* Ta5GaSi2 in Fmmm, Cd substituting for Ga, 1 in 4: PBEsol ΔE_sub 2.05 eV
* La2GeMoO8 in I-4, substitutional Al impurity at the Ge site, 1 in 5: r2SCAN+rVV10 ΔE_sub -0.56 eV
* TaB2 (tantalum diboride) in P-3m1, substitutional Y impurity at the Ta site, 1 in 18: PBEsol ΔE_sub -0.23 eV
* RhAl3 in P4_2/mnm, substitutional Fe impurity at the Rh site, 1 in 8: AM05 (remark: doubtful: it includes the strain energy of another functional's geometry) ΔE_sub 0.96 eV